According to a learned potential, harmonic, at constant volume, on a structure that the potential relaxed and DFT didn't, BaNbO2N [P4/nmm] has a harmonic heat capacity at 298 K by a learned potential of 99.5 J/(mol K).
At the GGA-PBEsol level, rock salt ZrC [Fm-3m] shows a coefficient of linear expansion at 300 K averaged over the three principal axes of 5.405 10⁻⁶/K, a Grüneisen coefficient at a temperature of 300 K of 1.562, an isobaric heat capacity at 300 K of 37.92 J/(mol K) and an entropy (298.15 K) of 33.02 J/(mol K). Experimentally, ZrC (Fm-3m) has a linear thermal expansion coefficient of 6.66 10⁻⁶/K (cubic), a heat capacity of 38 J/(mol K) and a standard entropy of 7.96 cal/(mol K) (single crystal, 298.15 K).